First-principles data

Compound & Symmetry & System & Functional & Remark & Result \\
\hline
CuAu-ordered CuInS$_2$ & - & - & PET-OMat-S (machine-learned potential) & - & lowest Γ-point phonon frequency excluding acoustic modes (imaginary reported as negative) 63.89 cm-1 \\
Ag$_2$GaAlSe$_4$ & #121 & - & GGA-PBEsol & - & ΔE$_f$ -0.5 eV atom⁻¹ \\
K$_2$Li$_2$MgZnTe$_4$ & #8 & - & vdW-DF-C09 & - & V/N 30 Å^3/atom \\
Li2AcPuF8 & #82 & - & r2SCAN meta-GGA & - & E$_{hull}$ 64 meV per atom; E$_{coh}$ per atom 5.33 eV atom⁻¹; density ρ 6.32 g/cm^3; ΔH$_f$ (incl. SOC) -3.889 eV atom⁻¹ \\
Hf$_2$NiPdSn$_2$ & #6 & - & r2SCAN meta-GGA & - & CBM effective mass 0.60 m0 \\
Sr4PtTi3O12 & P4/m & holes & r2SCAN + SOC & The undoped crystal's own electrons and holes change the coefficient by 10 μV/K or more up to 10¹⁸ per cm³ at 900 K, and the second set's often at heavier doping and lower temperature too. Those values hang on the gap, and on giving electrons and holes the same relaxation time. r2SCAN usually makes a gap too narrow. HSE06 gives these bands a gap of 2.66 eV & thermopower at 600 K for a doping level of 1e+18 cm⁻³ 720 μV K⁻¹; thermopower at 600 K for a doping level of 1e+19 cm⁻³ 522 μV K⁻¹; thermopower at 600 K for a doping level of 1e+20 cm⁻³ 324 μV K⁻¹; thermopower at 600 K for a doping level of 1e+21 cm⁻³ 124 μV K⁻¹ \\
Ba$_3$CrTi$_2$O$_9$ & #12 & - & r2SCAN+U & - & stiffness coefficient c$_{11}$ 335 GPa; stiffness coefficient c$_{12}$ 98.1 GPa; stiffness coefficient c$_{13}$ 85.2 GPa; stiffness coefficient c$_{22}$ 343 GPa; stiffness coefficient c$_{23}$ 85.8 GPa; stiffness coefficient c$_{33}$ 352 GPa \\
L21 MnRu$_2$Sb & - & - & r2SCAN meta-GGA & - & magnetic moment per atom 1.0 μB/atom \\
Mg$_8$Zn$_2$Ga & #12 & - & r2SCAN meta-GGA & - & abs. cross section per particle volume (small sphere in water, 400–700 nm) 6.8 μm²/μm³; abs. cross section per particle volume (small sphere in water, 700–1350 nm) 2.2 μm²/μm³ \\
Pd$_2$NbIn & #123 & - & r2SCAN meta-GGA & - & 4d-projected electron count per Pd site in the occupied bands 9.2; centre of gravity of the occupied Pd 4d states with respect to the Fermi energy -3.66 eV; 4d-projected electron count per Nb site in the occupied bands 4.1; centre of gravity of the occupied Nb 4d states with respect to the Fermi energy -2.25 eV; 5s-projected electron count per In site in the occupied bands 1.0; centre of gravity of the occupied In 5s states with respect to the Fermi energy -6.69 eV \\
Ca3Ir6P5 & Pmmn & - & r2SCAN meta-GGA & - & ρλ along the worst axis 73.7 ×10⁻¹⁶ Ω m² \\
amorphous GeTe$_6$ & - & - & r2SCAN+rVV10 & a learned potential made the glass; this method failed its lab check; its conductivities tend to be low & Allen-Feldman thermal conductivity at 300 K 0.131 W/m-K; thermal diffusivity a (T = 300 K) 0.116 mm²/s \\
CuNiSbS$_4$ & #74 & - & r2SCAN meta-GGA & - & abs(m$_{spin}$) on Ni (SOC) 1.35 μB \\
Pd2B on InAlAs2(001) & - & - & r2SCAN with HSE06 band edges & this method failed its lab check & electron Schottky barrier 0.65 eV; hole Schottky barrier 0.71 eV \\
LaNi2PC & Cmcm & on the lattice of LaNi2PN & r2SCAN meta-GGA & without LO-TO splitting & highest Γ-point phonon frequency 544 cm-1 \\
Ca2N2S & C2/c & - & r2SCAN meta-GGA & - & ∂E$_g$/∂p -13.3 meV/GPa; calculated dE_g/d ln V 0.85 eV; calculated direct-gap volume deformation potential a$_V$ 0.61 eV; logarithmic derivative of the magnetic moment with respect to volume 0.39; bulk modulus 63.8 GPa \\
Al2TiO5 & Cmc21 & - & r2SCAN meta-GGA & signs depend on the cell's orientation & ionic part of the EO coefficient r$_{51}$ -1.91 pm/V; ionic part of the EO coefficient r$_{33}$ -2.26 pm/V; ionic part of the EO coefficient r$_{42}$ -1.00 pm/V; ionic part of the EO coefficient r$_{13}$ 0.21 pm/V; ionic part of the EO coefficient r$_{23}$ -0.43 pm/V \\
SnAs2Po4 & R-3m & - & HSE06 hybrid DFT & - & calculated electronic band gap 0.0 eV \\
Ti3TlN & #63 & - & the Boltzmann equation for a metal (r2SCAN, scaled by Ziman's formula, with PBEsol's spin-orbit correction) & - & r2SCAN Ziman electron-phonon resistivity at 77 K, SOC-corrected where applicable 5.60 μΩ-cm \\
GaCrF$_6$ & #148 & - & r2SCAN+U & without LO-TO splitting & highest Γ-point phonon frequency 656 cm-1 \\
CaZrGeO$_5$ & #2 & neutral vacancy on the O sublattice, Wyckoff 2i, x = 0.28, y = 0.37, z = 0.6, oxygen-rich growth & r2SCAN meta-GGA & - & energy of formation 4.1 eV \\
Mg$_2$CdCl$_6$ & #12 & - & r2SCAN+rVV10 & - & calculated electronic band gap 4.8 eV \\
double perovskite Ba$_2$ScNbO$_6$ & - & hole carriers & HSE06 + SOC & - & thermopower at 900 K for a doping level of 1e+18 cm⁻³ 848 μV K⁻¹; thermopower at 900 K for a doping level of 1e+19 cm⁻³ 650 μV K⁻¹; thermopower at 900 K for a doping level of 1e+20 cm⁻³ 451 μV K⁻¹; thermopower at 900 K for a doping level of 1e+21 cm⁻³ 253 μV K⁻¹ \\
LaPd$_5$Sb$_2$ & #71 & - & r2SCAN meta-GGA & - & interband ε$_2$ at 0.5 eV 79; interband ε$_2$ at 0.75 eV 47; interband ε$_2$ at 1 eV 36; interband ε$_2$ at 1.25 eV 27; interband ε$_2$ at 1.5 eV 18; interband ε$_2$ at 2 eV 13 \\
CsKNa2Se2 & P4mm & - & GGA-PBEsol & - & V/N 31 Å^3/atom \\
La$_8$CoRhAu$_2$ & #10 & - & r2SCAN meta-GGA & - & DOS at the Fermi level 1.09 per eV per atom \\
monoclinic Cu$_6$Sn$_5$ & - & (110)-oriented surface & r2SCAN meta-GGA & - & surface energy σ 0.8 J/m² \\
La(SeO$_3$)$_2$ & #15 & - & r2SCAN meta-GGA & has imaginary modes & phonon ω$_{min}$ (imaginary modes negative) -172 cm-1 \\
Ag$_3$InAl$_6$ & #164 & - & HSE06 hybrid DFT & - & calculated electronic band gap 0.0 eV \\
LaBiCu2O2Te2 & P4mm & - & r2SCAN meta-GGA & - & average electronic dielectric constant 13.69 \\
Li2BaHfS4 & I-42m & - & r2SCAN meta-GGA & - & 5p-projected electron count per Ba site in the occupied bands 6.0; mean energy of the filled barium 5p states measured from the valence band edge -11.83 eV; 5d-projected electron count per Hf site in the occupied bands 2.6; 3p-projected electron count per S site in the occupied bands 5.0; mean energy of the filled sulfur 3p states measured from the valence band edge -1.57 eV \\
Td-WTe$_2$ contact to ZrS$_3$ monolayer & - & - & r2SCAN+rVV10 & - & unrelaxed work of separation W$_{sep}$ 0.275 J/m²; interlayer distance 3.371 angstrom; work function Φ of the contact 4.592 eV; change in E$_{vac}$ after adding the 2D layer 0.249 eV \\